First-principles data

Ir2CuAl [P4mm]
functional: PET-MAD-S 1.6 (machine-learned potential)
formation energy: -0.2 eV per atom

ZnSnO3 [R-3c]
functional: RPA@r2SCAN
formation energy: -1.8 eV per atom

Sc2IrCo [Fm-3m]
functional: DFT (PBEsol)
formation energy: -0.7 eV per atom

CdMg3Se4 [Pmm2]
functional: MACE-MPA-0 (machine-learned potential)
formation energy: -1.1 eV per atom

MgTi2VO6 [R3]
functional: r2SCAN+U
formation energy: -3.1 eV per atom

CsKCu2C4 [P4/mmm]
functional: DFT (LDA)
remark: doubtful: it includes the strain energy of another functional's geometry
formation energy: 0.4 eV per atom

La2Pt4AuSi3 [P-4m2]
functional: DFT (r2SCAN)
formation energy: -1.0 eV per atom

Ba5SrAg2 [Immm]
functional: DFT (r2SCAN)
formation energy: -0.1 eV per atom

TaPt2 [Cmcm]
functional: RPA@r2SCAN
formation energy: -0.8 eV per atom

CaRh2In5 [Immm]
functional: DFT (r2SCAN)
formation energy: -0.4 eV per atom

MnPd9Al2 [P4/mmm]
functional: DFT (r2SCAN)
formation energy: -0.5 eV per atom

Mn2As5P3 [P1]
functional: r2SCAN+rVV10
formation energy: -0.1 eV per atom